{"formula": "Na2ReO3", "sg": "P6_3/mcm, no. 193", "xc": "r2SCAN + spin-orbit coupling", "spin-orbit-induced spin splitting in the valence band [meV]": 0.00, "coefficient α of the SOC-induced valence-band spin splitting [eV Å]": 0.00, "SOC-induced conduction-band spin splitting [meV]": 0.00, "conduction band spin splitting parameter αc [eV Å]": 0.00}
{"formula": "β-Sr2GeN2", "case": "hole transport", "xc": "r2SCAN + spin-orbit coupling", "remark": "The undoped crystal's own electrons and holes change the coefficient by 10 μV/K or more up to 10²⁰ per cm³ at 300 K, up to 10²⁰ at 600 K and up to 10²⁰ at 900 K, and the second set's often at heavier doping and lower temperature too. Those values, of which some even have their sign reversed, hang on the overlap, and on giving electrons and holes the same relaxation time. r2SCAN can close a real gap. HSE06 gives these bands a gap of 0.01 eV", "thermoelectric power at 300 K and a carrier density of 1e+18 cm⁻³ [μV/K]": -9, "thermoelectric power at 300 K and a carrier density of 1e+19 cm⁻³ [μV/K]": 1, "thermoelectric power at 300 K and a carrier density of 1e+20 cm⁻³ [μV/K]": 54, "thermoelectric power at 300 K and a carrier density of 1e+21 cm⁻³ [μV/K]": 22}
{"formula": "modified-fluorite RuO2", "xc": "HSE06", "size of the largest magnetic moment inside any ruthenium atomic sphere [Bohr magnetons]": 1.07}
{"formula": "KZnPuO5", "sg": "C2/c, no. 15", "xc": "r2SCAN", "NN Pu–O separation [Å]": 1.95, "NN Zn–O separation [Å]": 1.95, "NN K–O separation [Å]": 2.58}
{"formula": "NaBaFe4As4", "sg": "Cmmm, no. 65", "xc": "r2SCAN", "bare plasma frequency ωpl [eV]": 1.66, "rms band velocity at the Fermi level [×10⁵ m/s]": 2.13, "bulk resistivity × electron mean free path [×10⁻¹⁶ Ω m²]": 44.5, "lowest Drude plasma frequency [eV]": 1.29, "ωp,max [eV]": 2.00, "figure of merit ρλ along the optimal transport axis [×10⁻¹⁶ Ω m²]": 32.1}
{"formula": "(101)-oriented YCuBi2 surface", "sg": "P4/nmm, no. 129", "case": "8.1 Å thick", "xc": "HSE06", "calculated band gap Eg [eV]": 0.0}
{"formula": "film of P6_3/mmc BN (0001) on P4_2/nmc HfO2 (001)", "xc": "r2SCAN+rVV10", "work of separation W_sep [J m⁻²]": 0.33, "shortest interatomic distance across the interface [Å]": 2.77, "interfacial dipole [eV]": -0.08}
{"formula": "(110)-oriented tetragonal GeP surface", "case": "10.0 Å thick", "xc": "PBEsol", "work function Φ [eV]": 4.3}